crystal; space group; case; method; remark; result
PbHoCuSe3; Pnma; -; HSE06; 4f levels left out; calculated VBM–CBM gap 2.03 eV
hexagonal MgTe(10-10)/orthorhombic Te2SO7(110) interface; -; -; r²SCAN+rVV10 with HSE06 band edges; -; "Ev(MgTe) - Ev(Te2SO7) 2.33 eV; Ec(MgTe) - Ec(Te2SO7) 0.618 eV"
zinc-blende ZnSe; F-43m; Ta on Zn's site; DD-RSH-CAM; -; "(+3/+2) defect level above the top of the valence band 0.66 eV; (+3/+2) defect level below the bottom of the conduction band 2.40 eV; (+2/+1) defect level above the top of the valence band 1.13 eV; (+2/+1) defect level below the bottom of the conduction band 1.93 eV"
NiAlS2; I-42d, No. 122; (110) surface plane, 3.7 Å slab; r2SCAN; doubtful: it includes the strain energy of another functional's geometry; γ_surf 0.46 J/m2
Ba3Al2F12; Pnnm, No. 58; substitutional Ti impurity at the Al site; DD-RSH-CAM; -; "(+1/0) defect level above the top of the valence band 5.92 eV; (+1/0) defect level below the bottom of the conduction band 7.07 eV; (0/-1) defect level above the top of the valence band 9.23 eV; (-1/-3) defect level above the top of the valence band 11.56 eV; (-1/-3) defect level below the bottom of the conduction band 1.43 eV"
C14H11F2N3S; P-1, No. 2; -; r²SCAN+rVV10; -; "electron effective mass along the a axis 3.0 m0; electron effective mass at 6° from the c axis 15 m0"
ReMoS3Te; P3m1, No. 156; at p = 6 GPa; optB88-vdW; -; lowest zone-centre optic mode frequency (negative when imaginary) 37.79 1/cm
Sc4N2Se3; C2/m, No. 12; -; r2SCAN; -; "phonon contribution to the Helmholtz free energy (T = 50 K) 48 meV atom⁻¹; phonon contribution to the Helmholtz free energy (T = 100 K) 46 meV atom⁻¹; phonon contribution to the Helmholtz free energy (T = 200 K) 33 meV atom⁻¹; phonon contribution to the Helmholtz free energy (T = 298 K) 10 meV atom⁻¹; phonon contribution to the Helmholtz free energy (T = 600 K) -99 meV atom⁻¹; phonon contribution to the Helmholtz free energy (T = 1000 K) -300 meV atom⁻¹"
UP2O8Cl; C2/m, No. 12; -; r2SCAN; -; absolute value of the spin moment μS at the U site (SOC included) 0.82 μ_B
Na3Cu(NO3)(P2O7)·3H2O; P2_1/m, No. 11; -; r²SCAN and HSE06; -; "electronic part of the relative permittivity (εel) 2.29; ε_ionic 3.44; index of refraction 1.51; birefringence Δn 0.059; sub-bandgap reflectance 0.042; high-frequency polarizability α∞ 20.1 Å³ per formula unit"
ZnIn2Te2Se2; P1, No. 1; temperature: 600 K; r²SCAN+rVV10; -; "intragrain lattice thermal conductivity along a for a grain size of 100 nm 1.3 W/(m K); b-axis lattice thermal conductivity of a single 100 nm grain 1.4 W/(m K); lattice thermal conductivity along the c axis within a single 100 nm grain 1.5 W/(m K)"
TlSbF4; P2_1/c, No. 14; -; r2SCAN; -; "conduction-band effective mass at 4° from the normal to the (001) plane 0.65 m0; effective mass of electrons at an angle of 4° to the crystallographic a axis 1.1 m0; effective electron mass in the b direction 4.8 m0"
perovskite GdVO3; -; -; PBEsol+DMFT at 600 K; -; DMFT magnetic-ion character of the band-edge states (lesser of the two edge values, 0 if there is no gap or a broad band defines it) 85 %
Ca5Au6Ga4; Cm, No. 8; -; r2SCAN; -; density of states at the Fermi level with spin-orbit coupling 0.46 per eV per atom
Sc2Rh3Au3; Pmmm, No. 47; -; HSE06; -; calculated VBM–CBM gap 0.00 eV
NaH2I; Pmmn; -; r²SCAN+rVV10 shifted to the HSE06 gap; -; "direct absorption edge (α = 1 μm⁻¹) 5.14 eV; calculated absorption onset relative to the band gap 0.05 eV; direct absorption edge (α = 10 μm⁻¹) 5.59 eV; direct-transition absorption coefficient α(589 nm) 0.00 per μm; photovoltaic efficiency limit of a 0.5 μm film from direct optical transitions 0.0 %"
Y5Rh4Pd; P4/mmm, No. 123; -; r2SCAN; -; "reflectance at a wavelength of 450 nm 35 %; reflectance at a wavelength of 550 nm 45 %; reflectance at a wavelength of 633 nm 56 %; reflectance at a wavelength of 650 nm 58 %"
AgLaTe2; R-3m; -; r²SCAN+D4; -; average electron effective mass 0.61 m0
SrCaAgSb; F-43m, No. 216; -; AM05; -; lowest zone-centre optic mode frequency (negative when imaginary) 64.40 1/cm
Cd4TeSe3; Pmm2; -; r2SCAN; -; "phonon-induced slope of Eg(T) at room temperature without thermal expansion -0.35 meV/K; band gap ZPR at fixed lattice parameters -49 meV; explicit electron-phonon contribution to the Eg shift at room temperature (zero-point plus thermal) -136 meV"
RbC2N3; P2_1/c, No. 14; -; r2SCAN; -; "Rb 4p orbital occupancy per atom 6.0; DOS-weighted average of E − E_VBM over occupied Rb 4p states -9.31 eV; C 2p orbital occupancy per atom 2.0; DOS-weighted average of E − E_VBM over occupied C 2p states -5.13 eV; N 2p orbital occupancy per atom 3.8; DOS-weighted average of E − E_VBM over occupied N 2p states -3.01 eV"
BaSeF; C2/m, No. 12; -; r²SCAN+rVV10; -; bulk modulus B 47 GPa
Ba2As; I4/mmm, No. 139; (100) biaxial strain, ε∥ = +3%, ε⊥ = 0; r2SCAN; -; lowest zone-centre optic mode frequency (negative when imaginary) -37.52 1/cm
Ag2SnGeSe4; Pmn2_1, No. 31; -; HSE06; -; "calculated Eg^dir 1.71 eV; calculated band gap in the presence of spin-orbit coupling 1.47 eV; calculated minimum direct band gap with spin-orbit coupling 1.64 eV"